| Formula | Space group | Method | Result | experimental value |
|---|---|---|---|---|
| LiMgAuIn | F-43m | GGA-PBEsol | density 8.11 g/cc; Fermi-level density of states 0.23 per eV per atom | - |
| rubidium aluminium molybdate | P-3m1, No. 164 | r²SCAN | density 3.58 g/cc; formation energy with respect to competing phases -19 meV per atom; cohesive energy 5.64 eV per atom | - |
| silver indium ditelluride | P-4m2, No. 115 | r2SCAN+rVV10 | density 5.94 g/cc; cohesive energy 3.02 eV per atom | AgInTe2 (I-42d): cohesive energy = 2.68 eV per atom (heat of atomization); AgInTe2 (chalcopyrite, I-42d): density = 6.12 g/cm³ (X-ray) |
| WUBaO7 | Cmcm, No. 63 | r²SCAN | density 7.82 g/cc; formation energy with respect to competing phases 71 meV per atom; cohesive energy 6.48 eV per atom | - |
| Na2ZnTe2 | C2/m | r2SCAN+rVV10 | density 3.43 g/cc; cohesive energy 2.56 eV per atom | - |
| NbS2Br2 | C2/m, No. 12 | r2SCAN+rVV10 | density 4.33 g/cc; formation energy with respect to competing phases -52 meV per atom; cohesive energy 4.19 eV per atom | - |
| MgSiO4H2 | Pm, No. 6 | r2SCAN+rVV10 | density 3.43 g/cc; formation energy with respect to competing phases 113 meV per atom; cohesive energy 5.09 eV per atom | MgSiO4H2 (phase H, Pnnm): density = 3.466 g/cm³ |
| Mg4FeO5 | R-3m | r2SCAN+U | density 4.08 g/cc; formation energy with respect to competing phases 9 meV per atom | - |